Simulation summary

1. ordered V2In0.5Al0.5 in P4/mmm: r²SCAN relative change in magnetic moment per unit volumetric strain, (dM/M)/(dV/V) 7.75, bulk modulus 95.4 GPa
2. Nb3Fe8Al intermetallic in P3m1: r²SCAN relative change in magnetic moment per unit volumetric strain, (dM/M)/(dV/V) 1.41, bulk modulus 162 GPa
3. Al2SbO6 in P42/mnm: r²SCAN relative change in magnetic moment per unit volumetric strain, (dM/M)/(dV/V) 0.47, bulk modulus 218 GPa
4. La3BiCu2O8 in P4mm: r²SCAN relative change in magnetic moment per unit volumetric strain, (dM/M)/(dV/V) -0.26, bulk modulus 134 GPa